DFT results

Al2GaAs3 (C2221) by r2SCAN (remark: doubtful) -> mean electron mass 0.35 m_e
NaB2NbO6 (R-3) by PBEsol -> mean electron mass 1.27 m_e